Compound & Symmetry & System & Theory & Remark & Result \\
\hline
PuV3O9 & C2/c & - & r2SCAN+U & - & electron occupation of the 2p subshell per oxygen atom 4.7; occupied O 2p band center relative to the valence band maximum -4.27 eV \\
CdAlSbS & R3m & - & r2SCAN+rVV10 & - & conduction-band effective mass parallel to the ab plane 0.21 m_e; electron effective mass along c 0.14 m_e \\
Ru$_2$PtNi & Pmmm, no. 47 & - & DFT (r2SCAN) & - & volume per atom 13.3 Å^3/atom \\
VHfPtSe$_6$ & P3m1, no. 156 & - & r2SCAN+rVV10 & - & magnetic moment per atom 0.13 Bohr magnetons per atom \\
NaHg2OsO4 & I-4m2 & - & r2SCAN+rVV10 & - & in-plane (ab) hole effective mass 12 m_e \\
K$_4$AgBr$_5$ & I4, no. 79 & - & r2SCAN+rVV10 & - & shortest Ag–Br bond length 2.83 Å; shortest K–Br bond length 3.14 Å \\
C$_{18}$H$_{15}$F$_4$IrNO & P-1, no. 2 & - & r2SCAN+rVV10 & - & E$_{hull}$ 295 meV atom⁻¹; cohesive energy E$_c$ 5.06 eV atom⁻¹; density 2.27 g/cm^3; energy of formation including the spin-orbit interaction -0.246 eV atom⁻¹ \\
CsAs$_3$O$_8$ & C2/c, no. 15 & evaluated at temperature T = 600 K & DFT (r2SCAN) & - & size of cubic forces relative to harmonic forces in per cent for classical thermal motion 18; four-phonon scattering as a percentage of all scattering of heat-carrying phonons 21; percent of lattice heat conduction due to interband phonon tunneling 32 \\
TcP$_3$(100)/Ga$_4$GeO$_8$(20-1) interface & - & - & r2SCAN+rVV10 & - & interfacial work of separation 0.47 J/m2; d$_{min}$ (film–substrate) 1.71 Å; interface dipole barrier -0.52 eV \\
Lu$_2$Ni$_{12}$P$_7$ & P-6, no. 174 & - & DFT (r2SCAN) & - & mean Bader atomic volume of lutetium 12.9 Å^3; mean Bader atomic volume of nickel 10.5 Å^3; mean Bader atomic volume of phosphorus 14.3 Å^3 \\
PbS(100)/CuGaO$_2$(01-12) interface & - & - & r2SCAN+rVV10 & - & interfacial work of separation 0.687 J/m2; d$_{min}$ (film–substrate) 2.63 Å; interface dipole barrier -0.717 eV \\
amorphous GeTiGaTaO$_x$ (Ge:Ti:Ga:Ta = 40:27:25:8) & - & - & r2SCAN+rVV10 & a learned potential made the glass & density 4.482 g/cm^3; modulus of elasticity 72.056 GPa; cation coordination number (mean) 4.628; average nearest-neighbor bond length 1.849 Å; formation energy -2.308 eV atom⁻¹ \\